Crystal & Space group & Method & Unit cell volume (8 atoms) [Å³] \\
\hline
aluminum antimonide (AlSb) & F$\bar{4}$3m & DFT (PBEsol) & 233.3 \\